First-principles data

Calculations on a (100)-oriented surface of FeC₆H₂O₄N₂·2H₂O (P1̄, #2) (H (out of H₂O) termination above HO (out of H₂O) and O, from the bulk band edges) with HSE06 hybrid DFT yield a surface IP of 5.0 eV. Calculations on La5Al2 (Ibam) with r2SCAN meta-GGA yield an imaginary part of the interband dielectric function at 3 eV of 10 and an imaginary part of the interband dielectric function at 5 eV of 5.4.